Calculated properties

| formula | space group | theory | result |
|---|---|---|---|
| rhombohedral Hg3 Pb1 Te5 Zn1 | R3m | DFT-HSE06 | conventional cell volume (hexagonal axes) 1088 Å³; number of atoms in the cell 30; volume per atom 36.25 Å³ |
| CoCuZnAl | Cmm2 | DFT-r2SCAN | conventional cell volume 96.77 Å³; number of formula units Z 2; volume per atom 12.10 Å³ |